compound, symmetry, functional, result, experiment
Bi6O16TiV2, No. 5, r2SCAN, "index of refraction (polarization at polar angle 79° from z, azimuth 180° from x) 2.309; refractive index n_b (E ∥ b) 2.309; index of refraction (polarization at polar angle 11° from z, azimuth 0° from x) 2.379", -
Ag2HfF6, P-62m, r2SCAN, ordinary refractive index 1.727; n (E ∥ c) 1.737, -
LaV3O9, C2221, r2SCAN, refractive index n_a (E ∥ a) 1.966; refractive index n_b (E ∥ b) 1.938; n (E ∥ c) 1.839, -
Li3O4V, No. 31, r2SCAN, refractive index n_a (E ∥ a) 1.755; refractive index n_b (E ∥ b) 1.723; n (E ∥ c) 1.773, -
C6H4MoN6O8Zn2, No. 121, r²SCAN and r²SCAN+rVV10, ordinary refractive index 1.525; n (E ∥ c) 1.602, -
AgAlTe4Zn2, No. 121, r²SCAN and r²SCAN+rVV10, ordinary refractive index 2.798; n (E ∥ c) 2.792, -
SZn, No. 156, r2SCAN, ordinary refractive index 2.328; n (E ∥ c) 2.331, "SZn (P63mc): refractive index 2.368 (single crystal, at 589 nm, in the basal plane, 298 K, uniaxial crystal); SZn (hexagonal, P63mc): refractive index 2.36 (at 633 nm, along c)"
ordered Mg0.5Zn0.5Te, No. 8, r2SCAN, "index of refraction (polarization at polar angle 10° from z, azimuth 180° from x) 2.464; refractive index n_b (E ∥ b) 2.499; index of refraction (polarization at polar angle 80° from z, azimuth 0° from x) 2.517", -
O15P4SiY2, No. 18, r2SCAN, refractive index n_a (E ∥ a) 1.571; refractive index n_b (E ∥ b) 1.585; n (E ∥ c) 1.597, -
BaAgAuF6, C2, r2SCAN, "refractive index n_b (E ∥ b) 1.689; index of refraction (polarization at polar angle 3° from z, azimuth 0° from x) 1.826; index of refraction (polarization at polar angle 87° from z, azimuth 180° from x) 2.480", -
C3H5NO2SZn, P212121, r2SCAN, refractive index n_a (E ∥ a) 1.785; refractive index n_b (E ∥ b) 1.765; n (E ∥ c) 1.809, -
AlBr4Cu, No. 112, r²SCAN and r²SCAN+rVV10, ordinary refractive index 1.857; n (E ∥ c) 1.903, -
CdClO15Rb4V5, No. 75, r2SCAN, ordinary refractive index 1.885; n (E ∥ c) 1.667, -
BeCdO2, No. 33, r2SCAN, refractive index n_a (E ∥ a) 2.000; refractive index n_b (E ∥ b) 2.053; n (E ∥ c) 2.058, -
As2PtSi3, No. 1, r2SCAN, "index of refraction (polarization at polar angle 82° from z, azimuth −155° from x) 4.160; index of refraction (polarization at polar angle 8° from z, azimuth 26° from x) 4.391; index of refraction (polarization at polar angle 90° from z, azimuth −65° from x) 4.454", -
stannite CuGaSe4Zn2, -, r2SCAN, ordinary refractive index 2.781; n (E ∥ c) 2.757, -
AgAlP2Se6, No. 5, r2SCAN, refractive index n_z for z-polarised light 2.215; refractive index n_a (E ∥ a) 3.017; refractive index n_b (E ∥ b) 3.023, -
defect chalcopyrite HgIn2Se4, -, r2SCAN, ordinary refractive index 2.787; n (E ∥ c) 2.751, -
Zr2Se3S3, Pm, r²SCAN and r²SCAN+rVV10, "index of refraction (polarization at polar angle 3° from z, azimuth 180° from x) 2.372; index of refraction (polarization at polar angle 87° from z, azimuth 0° from x) 2.898; refractive index n_b (E ∥ b) 3.114", -